Simulation summary

At the r2SCAN level, IrBeAl in Fdd2 shows a volumetric mass density of 10.52 g/cm3, a cohesive energy of 5.61 eV/atom and an electronic density of states at the Fermi level N(E_F) of 0.04 per eV per atom.
At the PBE level, MnPCl8 in I-4 shows a V/N of 41 Å³/atom.
According to r2SCAN, ScCuAsI in P-3m1 has a net magnetization of 0.0 μ_B/atom.
At the r2SCAN+rVV10, averaged at 300 K level, ZrTe2I2 in C2/m shows a mean hole effective mass m_h* of 1.45 m0.
At the AMSET in r2SCAN with spin-orbit coupling level, tetragonal PbTiO3 in P4mm (temperature: 300, carriers: holes, doping: 19) shows a hole mobility at 300 K (AMSET) of 45 cm2/V·s, a S (AMSET, p = 10¹⁹ cm⁻³, T = 300 K) of 243 μV K⁻¹ and an AMSET power factor S²σ at optimal hole doping at 300 K of 12.5 μW/(cm K²).
At the r2SCAN+U level, Co3Fe2O8 in R-3m shows an enthalpy of formation of -1.2 eV/atom.
According to HSE06, LiPbF3 in R3c has a calculated band-gap energy of 5.7 eV.
According to r2SCAN, ScZrTc4 in F-43m has an enthalpy of formation of -0.3 eV/atom.
At the r2SCAN+U+rVV10 level, SrCrTeO6 in C2/c shows an enthalpy of formation of -2.1 eV/atom.
At the r2SCAN level, Ag7Sb in Pmmn shows an enthalpy of formation of 0.0 eV/atom.
According to r2SCAN, SrGeB2O6 in P1 has a V/N of 11 Å³/atom.
At the r2SCAN level, orthorhombic WB shows a mean density of states in a window of roughly ±0.2 eV centred on E_F of 0.375 states/eV per atom, an average Fermi velocity of 6.861 10⁵ m/s, a ħω_p (directional average) of 7.478 eV and a direction-averaged resistivity scaling figure of merit (ρ_0λ) of 7.158 10⁻¹⁶ Ω m².
According to PET-MAD-S 1.6 (machine-learned potential), Al2ScInN4 in R-3m has a wavenumber of the lowest-lying optical phonon at the Brillouin zone centre (negative if imaginary) of 124.4 1/cm, a direction-averaged lattice contribution to the thermal conductivity at 300 K of 11.70 W m-1 K-1, a basal-plane (⊥ c) lattice thermal conductivity at T = 300 K of 12.82 W m-1 K-1, a c-axis κ_lat at 300 K of 9.449 W m-1 K-1 and an average κ_L at 300 K (isotopically pure) of 11.71 W m-1 K-1.
According to r2SCAN+rVV10, Tl2AgCuTe2 in Pmn2_1 has a V/N of 26 Å³/atom.
At the HSE06+D3 level, Li4NbS2Cl3 in R3m shows a net magnetization of 0.0 μ_B/atom.
At the a learned potential, quasi-harmonic to first order, on a structure that the potential relaxed and DFT didn't level, BaRh4Sb12 in Im-3 shows an α_c (300 K, MLIP) of 8.4 ×10⁻⁶ K⁻¹.